First-principles data

With r²SCAN+U, we obtain for FeCO3 (space group C2/c, no. 15) a largest altermagnetic band splitting of 0.11 eV, an average altermagnetic spin splitting of 0.025 eV and an altermagnetic (AM) stabilisation energy ΔE = min(E_non-AM) − min(E_AM) of 0.8 meV per magnetic atom.

Calculations on Cu(IO3)(OH) (space group Pnma) with r²SCAN yield a largest altermagnetic band splitting of 0.14 eV, an average altermagnetic spin splitting of 0.020 eV and an altermagnetic (AM) stabilisation energy ΔE = min(E_non-AM) − min(E_AM) of 0.4 meV per magnetic atom.

With r²SCAN+U, we obtain for Co2O(AsO4) (space group C2/c) a largest altermagnetic band splitting of 0.32 eV, an average altermagnetic spin splitting of 0.063 eV and an altermagnetic (AM) stabilisation energy ΔE = min(E_non-AM) − min(E_AM) of 68.8 meV per magnetic atom.

With r²SCAN, we obtain for CuBaF5 (space group C2/c, no. 15) a largest altermagnetic band splitting of 0.11 eV, an average altermagnetic spin splitting of 0.022 eV and an altermagnetic (AM) stabilisation energy ΔE = min(E_non-AM) − min(E_AM) of 0.3 meV per magnetic atom.

With r²SCAN+U, we obtain for CrTlO3 (space group Pnma, no. 62) a largest altermagnetic band splitting of 0.12 eV, an average altermagnetic spin splitting of 0.022 eV and an altermagnetic (AM) stabilisation energy ΔE = min(E_non-AM) − min(E_AM) of 3.6 meV per magnetic atom.

With r²SCAN+rVV10, we obtain for CuCl2 (space group Pca21) a largest altermagnetic band splitting of 0.08 eV, an average altermagnetic spin splitting of 0.008 eV and an altermagnetic (AM) stabilisation energy ΔE = min(E_non-AM) − min(E_AM) of 1.0 meV per magnetic atom.

Calculations on MnLiF3 (space group R3c, no. 161) with r²SCAN+U yield a largest altermagnetic band splitting of 0.04 eV and an altermagnetic (AM) stabilisation energy ΔE = min(E_non-AM) − min(E_AM) of 4.9 meV per magnetic atom.

Calculations on CrKCl3 (space group Cc, no. 9) with r²SCAN+U+rVV10 yield a largest altermagnetic band splitting of 0.17 eV, an average altermagnetic spin splitting of 0.061 eV and an altermagnetic (AM) stabilisation energy ΔE = min(E_non-AM) − min(E_AM) of 14.7 meV per magnetic atom.

With r²SCAN+U, we obtain for CrVCl4 (space group C2/c) a largest altermagnetic band splitting of 0.16 eV, an average altermagnetic spin splitting of 0.028 eV and an altermagnetic (AM) stabilisation energy ΔE = min(E_non-AM) − min(E_AM) of 8.9 meV per magnetic atom.

Calculations on MnNiO2 (space group Fd-3m, no. 227) with r²SCAN yield a largest altermagnetic band splitting of 0.08 eV, an average altermagnetic spin splitting of 0.016 eV and an altermagnetic (AM) stabilisation energy ΔE = min(E_non-AM) − min(E_AM) of 29.2 meV per magnetic atom.

Calculations on PdF2 (space group Pbcn, no. 60) with r²SCAN yield a largest altermagnetic band splitting of 0.25 eV, an average altermagnetic spin splitting of 0.033 eV and an altermagnetic (AM) stabilisation energy ΔE = min(E_non-AM) − min(E_AM) of 16.7 meV per magnetic atom.

With r²SCAN+rVV10, we obtain for CoMnPN3 (space group Cc) a largest altermagnetic band splitting of 0.33 eV and an average altermagnetic spin splitting of 0.066 eV.

With r²SCAN+rVV10, we obtain for hexagonal MnCsF3 a largest altermagnetic band splitting of 0.00 eV, an average altermagnetic spin splitting of 0.000 eV and an altermagnetic (AM) stabilisation energy ΔE = min(E_non-AM) − min(E_AM) of 3.1 meV per magnetic atom.

Calculations on CsAg2F5 (space group C2/c) with r²SCAN yield a largest altermagnetic band splitting of 0.24 eV, an average altermagnetic spin splitting of 0.038 eV and an altermagnetic (AM) stabilisation energy ΔE = min(E_non-AM) − min(E_AM) of 10.9 meV per magnetic atom.